Simulation summary

Crystal; Symmetry; Theory; Calculated band gap [eV]
C3H7ClN6; C2/m; r²SCAN+rVV10; 4.40